Crystal	Symmetry	Functional	Result
In3Zn4Ge4Te12	P3m1	r2SCAN+rVV10	cell volume (23 atoms) 651.8 Å³; volume per atom 28.34 Å³
PbS2	P6_3mc	r2SCAN+rVV10	unit-cell volume (6 atoms) 145.5 Å³; volume per atom 24.26 Å³
orthorhombic Cu2GeSe3	Imm2	PET-OMat-S (machine-learned potential)	cell volume V 267.8 Å³; number of formula units Z 2
MnAg2SiSe4	Pmn2_1	r2SCAN	volume of the unit cell 396.5 Å³; number of formula units Z 2; volume per atom 24.78 Å³
Pt2MoZr3Si3	Amm2	PET-OMat-S (machine-learned potential)	unit-cell volume (Z = 2) 299.9 Å³; volume per atom 16.66 Å³
AgSi23O48	P1	r2SCAN	unit cell volume (Z = 1) 921.6 Å³
ScPd5Ag2	I4/mmm	r2SCAN	volume of the conventional unit cell (16 atoms) 254.2 Å³
In2Ag3Sr	P6/mmm	r2SCAN	unit-cell volume 140.9 Å³; number of formula units Z 1
KRbO6	C2/m	AM05	unit-cell volume 284.4 Å³; number of formula units Z 2; volume per atom 17.78 Å³
GePoO4	I4_1/amd	r2SCAN	cell volume V (Z = 4) 319.4 Å³; volume per atom 13.31 Å³
SnCdFe3	R3m	PET-OMat-S (machine-learned potential)	cell volume V (hexagonal axes, Z = 6) 479.9 Å³; volume per atom 16.00 Å³
Sr2Cu2Au	C2/m	r2SCAN	unit cell volume (Z = 4) 512.8 Å³
NaNdPdO3	C2/m	r2SCAN	volume of the unit cell 331.0 Å³; number of formula units Z 4
rock-salt InTe	-	PBE	cell volume V 248.4 Å³; number of atoms in the cell 8
wurtzite GaSb	P6_3mc	PBEsol	conventional cell volume 114.2 Å³; number of atoms in the cell 4
AgNb	P6_3/mmc	MACE-MPA-0 (machine-learned potential)	conventional cell volume (4 atoms) 84.39 Å³